Simulation summary

ordered Ga0.5Al0.5As (space group P3m1) was studied in PBEsol+D3(BJ), where its unit cell volume equals 178.9 Å³ and its number of atoms in the cell equals 8.
Within PET-MAD-S 1.6 (machine-learned potential), ordered Si0.5Ge0.5 (space group R3m) is found to have a unit cell volume (hexagonal axes) of 513.4 Å³ and a number of atoms in the cell of 24.